r²SCAN gives a dilute Al solute in L10 MnGa in P4/mmm (remark: it replaces Ga) an E_sol at the solubility limit of 0.00 eV and a solute-induced volume change of -0.5 Å³ per solute atom.
r2SCAN with HSE06 band edges gives a hydrogen interstitial in PdSe in P42/mbc (in the growth that favours it most) a formation energy at the VBM for charge state +1 of 0.00 eV and a formation energy at the VBM for charge state 0 of 0.91 eV.
r2SCAN+SOC predicts that Ba3Pt3AlZn2In3 in Cm has a volume of 26.6 Å3/atom.
r2SCAN+SOC predicts that holes in Dy2O3 in Ia-3 (remark: The holes are so heavy that they may hop rather than move in bands, which the calculation assumes) has a thermopower at 900 K for a doping level of 1e+18 cm⁻³ of 846 uV/K, a thermopower at 900 K for a doping level of 1e+19 cm⁻³ of 648 uV/K, a thermopower at 900 K for a doping level of 1e+20 cm⁻³ of 449 uV/K and a thermopower at 900 K for a doping level of 1e+21 cm⁻³ of 252 uV/K.
HSE06 gives Li2BaSnO4 in I-42m a ΔEf of -2.06 eV/atom.
r²SCAN gives YAg5Zn7 in Imm2 an intraband plasma frequency of 4.46 eV, an rms Fermi velocity ⟨v_F²⟩^(1/2) of 5.72 ×10⁵ m/s, a ρ0λ product of 15.4 ×10⁻¹⁶ Ω m², a smallest principal plasma frequency of 4.23 eV, a Drude plasma energy (maximum over directions) of 4.85 eV and a ρλ along the most favorable axis of 13.7 ×10⁻¹⁶ Ω m².
r2SCAN+U gives CoSc2TiO6 in R3 (at 600 K) a lattice thermal conductivity κL of 4.2 W/(m·K), an isotopically pure lattice thermal conductivity of 4.2 W/(m·K), a κph with boundary scattering for 100 nm grains of 3.3 W/(m·K), a lattice thermal diffusivity αL of 1.2 mm²/s, an isochoric heat capacity Cv of 3.49 MJ/(m³ K) and a heat-capacity-weighted anharmonic phonon linewidth as a percentage of frequency of 4.7.
PET-OMat-S (machine-learned potential) gives TaAlN in P4/nmm an elastic stiffness constant C11 of 349.4 GPa, an elastic stiffness constant C12 of 153.9 GPa, an elastic stiffness constant C13 of 80.98 GPa, an elastic stiffness constant C33 of 171.4 GPa and an elastic stiffness constant C44 of -26.18 GPa.
OFR2 gives NiAu in P4/nmm a density of states within about 0.2 eV of the Fermi energy of 0.874 states/eV per atom, an average Fermi velocity of 2.821 10⁵ m/s, a DOS spin polarization near EF of -60.91 % and a largest on-site spin moment of 0.560 μB.
r2SCAN+rVV10 gives Ag2ZrCl6 in R-3 an ab-plane effective electron mass of 1.9 m_0 and an effective mass of electrons along the crystallographic c axis of 6.8 m_0.
r2SCAN+rVV10 gives amorphous Si24Se76 (remark: a learned potential made the glass) a harmonic heat capacity at 100 K of 0.225 kJ/(kg K), a harmonic heat capacity at 150 K of 0.275 kJ/(kg K), a harmonic heat capacity at 200 K of 0.306 kJ/(kg K), a harmonic heat capacity at 250 K of 0.325 kJ/(kg K), a harmonic heat capacity at 300 K of 0.338 kJ/(kg K) and a harmonic heat capacity at 400 K of 0.352 kJ/(kg K).
r2SCAN+rVV10 with HSE06 band edges predicts that a C2/c Bi2Se3O10(100)/Fd-3m Si(100) junction has a valence band offset ΔEv (positive if lower in Si) of -3.08 eV and a conduction band offset ΔEc (positive if lower in Si) of 0.501 eV.
DD-r2SCANH predicts that In4AlGaN6 in Pm has a calculated direct gap Eg,dir of 1.450 eV.
r2SCAN with HSE06 band edges predicts that Nb on Ti's site in Ti3Sn7O20 in Cmmm (site 4l at 0 0.5 0.3) (remark: further charges may be stable) has a ZPL for capture of a valence-band hole (initial charge state 0) of 2.89 eV, a Franck-Condon shift dFC for capture of a hole by a center of charge 0 of 0.72 eV, an avg. phonon energy (h⁺ capture at q = 0) of 83 meV, a lower limit of the Huang-Rhys parameter for hole capture at q = 0 of 8.7 and a PL band maximum ħω_max for radiative capture of a VBM hole in charge state 0 of 2.17 eV.
PBEsol predicts that Nb3Se in Pm-3n (on the lattice of Nb3Te) has a calculated E_gap of 0.00 eV.
r²SCAN gives YCuIn in P63/mmc a density of electronic states at εF of 0.49 per eV per atom.